Computed values

| formula | symmetry | method | result |
|---|---|---|---|
| In2Ga2SeTe3 | R3m, No. 160 | SevenNet-l3i5 (machine-learned potential) | cell volume (hexagonal axes) 663.5 Å³; number of formula units Z 3; volume per atom 27.65 Å³ |
| V4GaGeC2 | P-6m2, No. 187 | HSE12 | volume of the unit cell (8 atoms) 91.59 Å³ |
| RbTl2MnBr6 | P1, No. 1 | r2SCAN+U+rVV10 | cell volume V 658.8 Å³; number of formula units Z 2 |
| Ru2Cu3Al3 | P-6m2, No. 187 | DFT (PBE) | unit cell volume 116.9 Å³; number of formula units Z 1; volume per atom 14.61 Å³ |